Computed values

TiSnO4 (titanium tin oxide) (Cmmm, No. 65) was studied in r²SCAN+rVV10, where its net magnetic moment per f.u. equals 0.00 Bohr magnetons.